Calculated properties

r2SCAN + SOC predicts that holes in Ba5P4 (Cmce) (remark: The undoped crystal's own electrons and holes change the coefficient by 10 μV/K or more up to 10¹⁸ per cm³ at 900 K, and the second set's often at heavier doping and lower temperature too. Those values hang on the gap, and on giving electrons and holes the same relaxation time. r2SCAN usually makes a gap too narrow. HSE06 gives these bands a gap of 1.52 eV) has a Seebeck coefficient (1e+18 cm⁻³ doping, 900 K) of 579 μV/K, a Seebeck coefficient (1e+19 cm⁻³ doping, 900 K) of 494 μV/K, a Seebeck coefficient (1e+20 cm⁻³ doping, 900 K) of 301 μV/K and a Seebeck coefficient (1e+21 cm⁻³ doping, 900 K) of 116 μV/K.
r2SCAN+rVV10 gives Ge1 Sb2 Se5 (P-1) a calculated minimum vertical gap between the valence and conduction bands of 1.57 eV.
r2SCAN + SOC gives electrons in Ba3 O9 Sc2 W1 (P-3m1) a Seebeck coefficient (1e+18 cm⁻³ doping, 900 K) of -775 μV/K, a Seebeck coefficient (1e+19 cm⁻³ doping, 900 K) of -576 μV/K, a Seebeck coefficient (1e+20 cm⁻³ doping, 900 K) of -379 μV/K and a Seebeck coefficient (1e+21 cm⁻³ doping, 900 K) of -183 μV/K.
r²SCAN gives F1 Ga1 Mo1 O4 (P4/nmm) a bulk modulus K of 108 GPa.
r²SCAN predicts that Al1 Dy1 (Pm-3m) has an interband contribution to ε2 at 3 eV of 17 and an interband contribution to ε2 at 5 eV of 4.7.
HSE06 + SOC predicts that holes in F3 Ge3 O4 P1 (P1) has a Seebeck coefficient (1e+18 cm⁻³ doping, 600 K) of 722 μV/K, a Seebeck coefficient (1e+19 cm⁻³ doping, 600 K) of 524 μV/K, a Seebeck coefficient (1e+20 cm⁻³ doping, 600 K) of 329 μV/K and a Seebeck coefficient (1e+21 cm⁻³ doping, 600 K) of 157 μV/K.
r²SCAN predicts that Mn2FeAl3 (P4/mmm) has a modulus of rigidity (G) of 79 GPa and a tensile modulus of 195 GPa.
r²SCAN predicts that Th4AmO10 (I4/mmm) has a calculated energy band gap of 0.00 eV.